First-principles data

the Y-Mn-Au compound YMn6Au3 (space group No. 123) was studied in DFT (r2SCAN), where its unit cell volume equals 170.7 Å³, its number of formula units Z equals 1 and its volume per atom equals 17.07 Å³. TaW$_{2}$N$_{5}$ (space group Cmcm) was studied in DFT (r2SCAN), where its cell volume (Z = 8) equals 772.5 Å³. Within revTPSS, K5PtAgO2 (space group P4/mmm) is found to have a cell volume (Z = 1) of 267.6 Å³. Within r2SCAN+D3(BJ), LiO$_{8}$ (space group C2/m) is found to have a unit cell volume of 177.3 Å³, a number of atoms in the cell of 18 and a volume per atom of 9.848 Å³. Within DFT (PBEsol), InBiSe$_{2}$ (space group R-3m) is found to have a volume of the conventional unit cell (hexagonal axes) of 327.8 Å³ and a number of atoms in the cell of 12. Bi2SeS2 (space group Pm) was studied in PBE+D3(BJ), where its conventional cell volume equals 264.4 Å³, its number of formula units Z equals 2 and its volume per atom equals 26.44 Å³. Within rSCAN, MgYScAl (space group F-43m) is found to have a cell volume V (16 atoms) of 365.1 Å³ and a volume per atom of 22.82 Å³. BaPt$_{3}$Be$_{2}$ (space group P6/mmm) was studied in DFT (r2SCAN), where its unit cell volume (Z = 1) equals 97.80 Å³.